Ag2VO2(AsO4) (P-1), Mo on As's site, in the growth that favours it most
functional: r²SCAN with HSE06 band edges
formation energy E<sub>f</sub> of the defect with charge +1 for a Fermi level at the top of the valence band: -0.87 eV
formation energy E<sub>f</sub> of the defect with charge 0 for a Fermi level at the top of the valence band: 1.45 eV
formation energy E<sub>f</sub> of the defect with charge -1 for a Fermi level at the top of the valence band: 4.09 eV

K<sub>3</sub>InP<sub>2</sub> (Ibam), calculated at 300 K
functional: r²SCAN+rVV10
κ<sub>ph</sub> ∥ a: 1.1 W/mK
κ<sub>lat</sub> (b axis): 1.1 W/mK
LTC along the c-axis: 1.3 W/mK

a-Zr-La-O-N (cation ratio Zr:La = 90:10, N/(N+O) = 0.39)
functional: r²SCAN+rVV10
remark: a learned potential made the glass
harmonic c<sub>V</sub> at 100 K: 0.168 J/g·K
harmonic c<sub>V</sub> at 150 K: 0.259 J/g·K
harmonic c<sub>V</sub> at 200 K: 0.329 J/g·K
harmonic c<sub>V</sub> at 250 K: 0.380 J/g·K
harmonic c<sub>V</sub> at 300 K: 0.416 J/g·K
harmonic c<sub>V</sub> at 400 K: 0.462 J/g·K

Fm-3m Al(110) on Cmce BaB2Se6(001)
functional: r²SCAN+rVV10
shortest distance across the interface: 2.42 Å
potential step due to the interface dipole: -0.424 eV